Computed values

cesium potassium lead chloride (CsKPb2Cl6) [R3] was studied in r2SCAN+rVV10, where its cell volume (hexagonal axes) equals 1011 Å³ and its number of formula units Z equals 3.
Within rVV10, C10H8I2N2Ni [C2/c] is found to have a unit cell volume of 1130 Å³ and a number of atoms in the cell of 92.
Within r2SCAN, indium gallium nitride (InGa3N4) [Cm] is found to have a unit-cell volume (16 atoms) of 197.9 Å³.
mercury niobium oxide (HgNb2O6) [C2/m] was studied in r2SCAN+D4, where its unit cell volume (18 atoms) equals 243.5 Å³.
lead telluride (PbTe2) [Pa-3] was studied in r2SCAN, where its cell volume equals 464.2 Å³ and its number of formula units Z equals 4.
CuAgIn [Cc] was studied in r2SCAN+rVV10, where its conventional cell volume equals 202.7 Å³ and its number of atoms in the cell equals 12.
Within PBE, sodium yttrium oxide (NaYO2) [I41/amd] is found to have a cell volume of 221.6 Å³ and a number of atoms in the cell of 16.
Within PBEsol, infinite-layer CaCuO2 is found to have a conventional cell volume (Z = 1) of 45.90 Å³ and a volume per atom of 11.48 Å³.
Within HSE06, Ni2Si [Pnma] is found to have a unit cell volume (Z = 4) of 128.5 Å³.
Cu2FeSiSe4 [I-42m] was studied in r2SCAN, where its volume of the conventional unit cell (16 atoms) equals 336.8 Å³.
niobium vanadium copper germanide (NbVCu2Ge4) [P4mm] was studied in PBEsol, where its cell volume equals 114.3 Å³ and its number of formula units Z equals 1.
intermetallic TaCo [Pm-3m] was studied in r2SCAN (remark: not the ground state), where its unit-cell volume (Z = 1) equals 28.99 Å³.